## intermetallic Mg2IrAg (Fm-3m)
r2SCAN meta-GGA results
bulk modulus: 110 GPa

## intermetallic NiCu3InBi (P3m1)
PET-OMat-S (machine-learned potential) results
remark: doubtful: it relaxed to a cell whose proportions differ from the given one's by over 8%
bulk modulus: 74 GPa

## Sr2CaZn2 (I4/mmm)
r2SCAN meta-GGA results
bulk modulus: 24 GPa

## scandium molybdenum technetium carbide (Sc5MoTcC7) (Amm2)
r2SCAN meta-GGA results
bulk modulus: 169 GPa

## ordered HgTe0.75S0.25 (R3m)
r2SCAN+rVV10 results
bulk modulus: 46 GPa

## intermetallic Y3Rh8In (R3m)
r2SCAN meta-GGA results
bulk modulus: 168 GPa

## intermetallic Ta4Nb3Au2 (C2/m)
r2SCAN meta-GGA results
bulk modulus: 196 GPa

## perovskite BaHfS3
r2SCAN+rVV10 results
bulk modulus: 82 GPa